Calculated properties

compound, symmetry, functional, unit cell volume (9 atoms) [Å³], volume per atom [Å³]
NiRbIO₆, P312, r2SCAN meta-GGA, 137.3, 15.26